Q: What does r2SCAN shifted to the HSE06 gap give for BaNb2O8Ti in C2/m, #12?
A: The direct-transition absorption onset at α = 1 × 10⁴ cm⁻¹ is 4.81 eV, the computed blueshift of the absorption onset from the bandgap is 0.28 eV, the direct-transition absorption onset at α = 10 × 10⁴ cm⁻¹ is 5.10 eV, the α_dir(589 nm) is 0.00 per μm and the ideal solar cell efficiency for a 0.5 μm thick absorber with direct absorption only is 0.0 %.

Task: estimate the r2SCAN shifted to the HSE06 gap result for BiF8LiPb in I-4, #82.
Answer: direct-transition absorption onset at α = 1 × 10⁴ cm⁻¹ 4.07 eV, computed blueshift of the absorption onset from the bandgap 0.00 eV, direct-transition absorption onset at α = 10 × 10⁴ cm⁻¹ 4.16 eV, α_dir(589 nm) 0.00 per μm and ideal solar cell efficiency for a 0.5 μm thick absorber with direct absorption only 0.0 %

Q: What does r2SCAN+U shifted to the HSE06 gap give for Cl6K2TlU in C2/m, #12?
A: The direct-transition absorption onset at α = 1 × 10⁴ cm⁻¹ is 3.02 eV, the computed blueshift of the absorption onset from the bandgap is 0.09 eV, the direct-transition absorption onset at α = 10 × 10⁴ cm⁻¹ is 3.57 eV, the α_dir(589 nm) is 0.00 per μm and the ideal solar cell efficiency for a 0.5 μm thick absorber with direct absorption only is 4.4 %.

Q: What does r2SCAN shifted to the HSE06 gap give for Na2Mg(CO3)2 in R-3?
A: The direct-transition absorption onset at α = 1 × 10⁴ cm⁻¹ is 7.12 eV, the computed blueshift of the absorption onset from the bandgap is 0.54 eV, the direct-transition absorption onset at α = 10 × 10⁴ cm⁻¹ is 8.24 eV, the α_dir(589 nm) is 0.00 per μm and the ideal solar cell efficiency for a 0.5 μm thick absorber with direct absorption only is 0.0 %.

Q: What does r2SCAN+rVV10 shifted to the HSE06 gap give for Cl3KPb in Cmcm, #63?
A: The direct-transition absorption onset at α = 1 × 10⁴ cm⁻¹ is 4.46 eV, the computed blueshift of the absorption onset from the bandgap is 0.25 eV, the direct-transition absorption onset at α = 10 × 10⁴ cm⁻¹ is 4.83 eV, the α_dir(589 nm) is 0.00 per μm and the ideal solar cell efficiency for a 0.5 μm thick absorber with direct absorption only is 0.0 %.

Task: estimate the r2SCAN+rVV10 shifted to the HSE06 gap result for C6H6NO6P in P2_1, #4.
Answer: direct-transition absorption onset at α = 1 × 10⁴ cm⁻¹ 3.75 eV, computed blueshift of the absorption onset from the bandgap 0.00 eV, direct-transition absorption onset at α = 10 × 10⁴ cm⁻¹ 3.82 eV, α_dir(589 nm) 0.00 per μm and ideal solar cell efficiency for a 0.5 μm thick absorber with direct absorption only 0.4 %

Task: estimate the r2SCAN shifted to the HSE06 gap result for NaO5VZr in C2/c, #15.
Answer: direct-transition absorption onset at α = 1 × 10⁴ cm⁻¹ 4.32 eV, computed blueshift of the absorption onset from the bandgap 0.24 eV, direct-transition absorption onset at α = 10 × 10⁴ cm⁻¹ 4.75 eV, α_dir(589 nm) 0.00 per μm and ideal solar cell efficiency for a 0.5 μm thick absorber with direct absorption only 0.0 %

Task: estimate the r2SCAN shifted to the HSE06 gap result for AgAlO4Si in R3c, #161.
Answer: direct-transition absorption onset at α = 1 × 10⁴ cm⁻¹ 5.37 eV, computed blueshift of the absorption onset from the bandgap 1.14 eV, direct-transition absorption onset at α = 10 × 10⁴ cm⁻¹ 7.20 eV, α_dir(589 nm) 0.00 per μm and ideal solar cell efficiency for a 0.5 μm thick absorber with direct absorption only 0.0 %

Q: What does r2SCAN+rVV10 shifted to the HSE06 gap give for C19H16N2O2 in P-1, #2?
A: The direct-transition absorption onset at α = 1 × 10⁴ cm⁻¹ is 3.52 eV, the computed blueshift of the absorption onset from the bandgap is 0.04 eV, the direct-transition absorption onset at α = 10 × 10⁴ cm⁻¹ is 3.73 eV, the α_dir(589 nm) is 0.00 per μm and the ideal solar cell efficiency for a 0.5 μm thick absorber with direct absorption only is 1.2 %.

Q: What does r2SCAN+rVV10 shifted to the HSE06 gap give for C14H12CuN6O2S2 in P-1, #2?
A: The direct-transition absorption onset at α = 1 × 10⁴ cm⁻¹ is 3.61 eV, the computed blueshift of the absorption onset from the bandgap is 0.72 eV, the α_dir(589 nm) is 0.00 per μm and the ideal solar cell efficiency for a 0.5 μm thick absorber with direct absorption only is 1.1 %.

Task: estimate the r2SCAN+U shifted to the HSE06 gap result for CdFeO8S2 in C2/m, #12.
Answer: direct-transition absorption onset at α = 1 × 10⁴ cm⁻¹ 5.42 eV, computed blueshift of the absorption onset from the bandgap 1.68 eV, direct-transition absorption onset at α = 10 × 10⁴ cm⁻¹ 6.11 eV, α_dir(589 nm) 0.00 per μm and ideal solar cell efficiency for a 0.5 μm thick absorber with direct absorption only 0.0 %

Task: estimate the r2SCAN shifted to the HSE06 gap result for LaO9P3 in Cc, #9.
Answer: direct-transition absorption onset at α = 1 × 10⁴ cm⁻¹ 7.61 eV, computed blueshift of the absorption onset from the bandgap 0.13 eV, direct-transition absorption onset at α = 10 × 10⁴ cm⁻¹ 7.79 eV, α_dir(589 nm) 0.00 per μm and ideal solar cell efficiency for a 0.5 μm thick absorber with direct absorption only 0.0 %

Task: estimate the r2SCAN+rVV10 shifted to the HSE06 gap result for Br9Cs3In2 in P6_3/mmc, #194.
Answer: direct-transition absorption onset at α = 1 × 10⁴ cm⁻¹ 3.63 eV, computed blueshift of the absorption onset from the bandgap 0.20 eV, direct-transition absorption onset at α = 10 × 10⁴ cm⁻¹ 4.49 eV, α_dir(589 nm) 0.00 per μm and ideal solar cell efficiency for a 0.5 μm thick absorber with direct absorption only 0.7 %

Q: What does r2SCAN+rVV10 shifted to the HSE06 gap give for C17H20AlNS in P-1, #2?
A: The direct-transition absorption onset at α = 1 × 10⁴ cm⁻¹ is 3.56 eV, the computed blueshift of the absorption onset from the bandgap is 0.03 eV, the direct-transition absorption onset at α = 10 × 10⁴ cm⁻¹ is 3.59 eV, the α_dir(589 nm) is 0.00 per μm and the ideal solar cell efficiency for a 0.5 μm thick absorber with direct absorption only is 1.0 %.

Q: What does r2SCAN+rVV10 shifted to the HSE06 gap give for C6H18ClN3O7S in P31c, #159?
A: The direct-transition absorption onset at α = 1 × 10⁴ cm⁻¹ is 6.90 eV, the computed blueshift of the absorption onset from the bandgap is 0.18 eV, the direct-transition absorption onset at α = 10 × 10⁴ cm⁻¹ is 8.37 eV, the α_dir(589 nm) is 0.00 per μm and the ideal solar cell efficiency for a 0.5 μm thick absorber with direct absorption only is 0.0 %.

Q: What does r2SCAN+rVV10 shifted to the HSE06 gap give for ClHoI2 in C2/m, #12 (remark: 4f levels left out)?
A: The direct-transition absorption onset at α = 1 × 10⁴ cm⁻¹ is 4.20 eV, the computed blueshift of the absorption onset from the bandgap is 0.37 eV, the direct-transition absorption onset at α = 10 × 10⁴ cm⁻¹ is 4.39 eV, the α_dir(589 nm) is 0.00 per μm and the ideal solar cell efficiency for a 0.5 μm thick absorber with direct absorption only is 0.0 %.

Q: What does r2SCAN+rVV10 shifted to the HSE06 gap give for AgNa2Se6Y3 in C2/m, #12?
A: The direct-transition absorption onset at α = 1 × 10⁴ cm⁻¹ is 3.14 eV, the computed blueshift of the absorption onset from the bandgap is 0.56 eV, the direct-transition absorption onset at α = 10 × 10⁴ cm⁻¹ is 3.59 eV, the α_dir(589 nm) is 0.00 per μm and the ideal solar cell efficiency for a 0.5 μm thick absorber with direct absorption only is 2.9 %.

Q: What does r2SCAN+U shifted to the HSE06 gap give for Fe4H3O15P3 in C2/c, #15?
A: The direct-transition absorption onset at α = 1 × 10⁴ cm⁻¹ is 3.74 eV, the computed blueshift of the absorption onset from the bandgap is 0.06 eV, the direct-transition absorption onset at α = 10 × 10⁴ cm⁻¹ is 3.97 eV, the α_dir(589 nm) is 0.00 per μm and the ideal solar cell efficiency for a 0.5 μm thick absorber with direct absorption only is 0.4 %.

Q: What does r2SCAN shifted to the HSE06 gap give for Li2PbGeO4 in Pmn21?
A: The direct-transition absorption onset at α = 1 × 10⁴ cm⁻¹ is 4.41 eV, the computed blueshift of the absorption onset from the bandgap is 0.00 eV, the direct-transition absorption onset at α = 10 × 10⁴ cm⁻¹ is 4.74 eV, the α_dir(589 nm) is 0.00 per μm and the ideal solar cell efficiency for a 0.5 μm thick absorber with direct absorption only is 0.0 %.

Task: estimate the r2SCAN+rVV10 shifted to the HSE06 gap result for ClHSZr in R3m, #160.
Answer: direct-transition absorption onset at α = 1 × 10⁴ cm⁻¹ 3.09 eV, computed blueshift of the absorption onset from the bandgap 0.10 eV, direct-transition absorption onset at α = 10 × 10⁴ cm⁻¹ 3.13 eV, α_dir(589 nm) 0.00 per μm and ideal solar cell efficiency for a 0.5 μm thick absorber with direct absorption only 3.5 %

Task: estimate the r2SCAN+U shifted to the HSE06 gap result for CoDy2O14S2Te2 in P-1, #2 (remark: 4f levels left out).
Answer: direct-transition absorption onset at α = 1 × 10⁴ cm⁻¹ 5.20 eV, computed blueshift of the absorption onset from the bandgap 0.46 eV, direct-transition absorption onset at α = 10 × 10⁴ cm⁻¹ 6.07 eV, α_dir(589 nm) 0.00 per μm and ideal solar cell efficiency for a 0.5 μm thick absorber with direct absorption only 0.0 %

Q: What does r2SCAN+rVV10 shifted to the HSE06 gap give for C20H22O6 in C2, #5?
A: The direct-transition absorption onset at α = 1 × 10⁴ cm⁻¹ is 5.60 eV, the computed blueshift of the absorption onset from the bandgap is 0.46 eV, the direct-transition absorption onset at α = 10 × 10⁴ cm⁻¹ is 5.67 eV, the α_dir(589 nm) is 0.00 per μm and the ideal solar cell efficiency for a 0.5 μm thick absorber with direct absorption only is 0.0 %.

Task: estimate the r2SCAN+rVV10 shifted to the HSE06 gap result for C10H8Br2CdCl2N2 in P2_1/c, #14.
Answer: direct-transition absorption onset at α = 1 × 10⁴ cm⁻¹ 4.81 eV, computed blueshift of the absorption onset from the bandgap 0.14 eV, direct-transition absorption onset at α = 10 × 10⁴ cm⁻¹ 4.89 eV, α_dir(589 nm) 0.00 per μm and ideal solar cell efficiency for a 0.5 μm thick absorber with direct absorption only 0.0 %

Q: What does r2SCAN shifted to the HSE06 gap give for Li2Ca3NpO6 in C2/m?
A: The direct-transition absorption onset at α = 1 × 10⁴ cm⁻¹ is 3.90 eV, the computed blueshift of the absorption onset from the bandgap is 0.16 eV, the α_dir(589 nm) is 0.00 per μm and the ideal solar cell efficiency for a 0.5 μm thick absorber with direct absorption only is 0.2 %.